Simulation summary

Crystal; Symmetry; Method; Result
AgPa2NbO8; I-4; r2SCAN meta-GGA; "volume of the conventional unit cell 315.8 Å³; number of atoms in the cell 24"
Hf2GaBi3; P-4m2; r2SCAN meta-GGA; cell volume V (6 atoms) 144.5 Å³
MgCd2ZnTe4; R3m; MACE-MPA-0 (machine-learned potential); volume of the conventional unit cell (hexagonal axes, 48 atoms) 1655 Å³
Nb3Cr; P4/mmm; HSE06 hybrid DFT; "unit cell volume 64.81 Å³; number of atoms in the cell 4; volume per atom 16.20 Å³"
MgAg3; I4/mmm; PET-OMAD-S (machine-learned potential); "volume of the unit cell (8 atoms) 135.4 Å³; volume per atom 16.92 Å³"
Sr3Pb2O7; Cmc21; r2SCAN meta-GGA; "unit cell volume 749.8 Å³; number of atoms in the cell 48; volume per atom 15.62 Å³"
Al3N2Sb; P3m1; DFT-LDA; "cell volume V 178.1 Å³; number of atoms in the cell 12"
Pb2Fe4Cr2O11; R3; r²SCAN+U; "unit cell volume (hexagonal axes) 808.3 Å³; number of formula units Z 3"
silver antimony sulfide; C2; rev-vdW-DF2; unit cell volume (16 atoms) 347.8 Å³
Ba3Bi4O12; Im-3m; DFT (PBEsol); "unit cell volume (38 atoms) 623.2 Å³; volume per atom 16.40 Å³"
BaCuZn3; I4mm; r²SCAN-L; "cell volume V 213.7 Å³; number of atoms in the cell 10"
gamma-SnF2; P41212; r2SCAN meta-GGA; "unit cell volume (Z = 4) 220.0 Å³; volume per atom 18.33 Å³"
CuBe2GaTe4; I-42m; HSEsol; "unit cell volume 387.5 Å³; number of formula units Z 2; volume per atom 24.22 Å³"
In2PbC; P63/mmc; DFT-LDA; "conventional cell volume 159.4 Å³; number of formula units Z 2"
C8H6Te2; P21/c; HSE06+D3; "unit-cell volume 449.0 Å³; number of formula units Z 2; volume per atom 14.03 Å³"
SrAgBi; I41md; DFT (PBEsol); "cell volume V (12 atoms) 365.0 Å³; volume per atom 30.41 Å³"
MgY4ScIr2; R-3m; SevenNet-l3i5 (machine-learned potential); cell volume (hexagonal axes, Z = 3) 545.7 Å³
face-centered cubic titanium; -; DFT (PBEsol); "unit-cell volume (4 atoms) 66.39 Å³; volume per atom 16.60 Å³"
TlCd2NpO6; R3; r2SCAN meta-GGA; cell volume (hexagonal axes, Z = 3) 467.4 Å³
HfWO4; I41/amd; r²SCAN+U; "volume of the unit cell 251.5 Å³; number of atoms in the cell 24; volume per atom 10.48 Å³"
FrScTe2; P63/mmc; HSE06 hybrid DFT; "unit cell volume 294.1 Å³; number of atoms in the cell 8"
BaIrRhO6; P312; HISS+SOC; "volume of the conventional unit cell 132.1 Å³; number of formula units Z 1"
Pt2C2O2Cl3; P-1; r²SCAN+D4; unit cell volume (18 atoms) 364.5 Å³
θ-dinickel silicide; -; DFT (PBEsol); unit cell volume (6 atoms) 64.17 Å³